Computed values

[PBEsol] monoclinic BeTlCl3 [No. 12]: volume of the unit cell (20 atoms) = 489.2 Å³
[r2SCAN] monoclinic Ca6Pt2N [No. 14]: volume of the unit cell (18 atoms) = 462.8 Å³, volume per atom = 25.71 Å³
[MACE-MPA-0 (machine-learned potential)] VRuCoSi3 [Pmm2]: volume of the unit cell = 87.44 Å³, number of formula units Z = 1
[r2SCAN] trigonal FrK2Sc(PO4)2 [No. 164]: volume of the unit cell (Z = 1) = 210.0 Å³
[r2SCAN] tetragonal La2AuCu [No. 123]: volume of the unit cell = 102.2 Å³, number of formula units Z = 1, volume per atom = 25.56 Å³
[r²SCANh] orthorhombic Ba2YCu3O7 [No. 47]: volume of the unit cell (Z = 1) = 171.7 Å³, volume per atom = 13.21 Å³
[r²SCAN+D3(BJ)] monoclinic Sn4S7Se [No. 8]: volume of the unit cell = 565.1 Å³, number of formula units Z = 2
[PET-OMat-S (machine-learned potential)] hexagonal BaS [No. 194]: volume of the unit cell = 132.3 Å³, number of atoms in the cell = 4, volume per atom = 33.08 Å³
[PET-OMAD-S (machine-learned potential)] L1₂-ordered AgPt3: volume of the unit cell (4 atoms) = 61.01 Å³
[LDA] epsilon-FeSi: volume of the unit cell = 83.94 Å³, number of atoms in the cell = 8, volume per atom = 10.49 Å³
[BLYP] MgY2ScN [P4/mmm]: volume of the unit cell = 111.2 Å³, number of atoms in the cell = 5, volume per atom = 22.23 Å³
[SevenNet-0+D3(BJ) (machine-learned potential)] orthorhombic CS2 [No. 60] (remark: doubtful: it relaxed to a cell whose proportions differ from the given one's by over 8%): volume of the unit cell (12 atoms) = 346.9 Å³
[r2SCAN] rhombohedral Be2SiO4 [No. 148]: volume of the unit cell (hexagonal axes, Z = 18) = 1109 Å³, volume per atom = 8.800 Å³
[r2SCAN] orthorhombic Mg2RhB6 [No. 51]: volume of the unit cell (18 atoms) = 168.3 Å³, volume per atom = 9.350 Å³
[PBE] cubic AgSbO3 [No. 227]: volume of the unit cell (Z = 16) = 1137 Å³
[MACE-MPA-0 (machine-learned potential)] rhombohedral YInGa2O6 [No. 146]: volume of the unit cell (hexagonal axes) = 360.0 Å³, number of formula units Z = 3, volume per atom = 12.00 Å³
[PBE] monoclinic MgSc3In3HfO12 [No. 5]: volume of the unit cell = 592.1 Å³, number of formula units Z = 2
[SevenNet-l3i5 (machine-learned potential)] α-cristobalite-like CO2 [P41212]: volume of the unit cell (12 atoms) = 95.31 Å³
[HSE06] orthorhombic Sr3Ga2SnPb [No. 44]: volume of the unit cell (Z = 2) = 443.1 Å³, volume per atom = 31.65 Å³
[PBE] La2Ni2Cu4P5 [I4/mmm]: volume of the unit cell = 402.2 Å³, number of formula units Z = 2
[r²SCAN+rVV10] orthorhombic CsCu2I3 [No. 63]: volume of the unit cell = 813.4 Å³, number of formula units Z = 4
[r²SCAN+rVV10] orthorhombic Mg3InBi [No. 63]: volume of the unit cell = 480.6 Å³, number of formula units Z = 4, volume per atom = 24.03 Å³
[r2SCAN] cubic Cs2SrRuO6 [No. 225]: volume of the unit cell (40 atoms) = 669.5 Å³, volume per atom = 16.74 Å³
[MACE-MPA-0 (machine-learned potential)] tetragonal B2AsPO8 [No. 82]: volume of the unit cell (Z = 4) = 562.6 Å³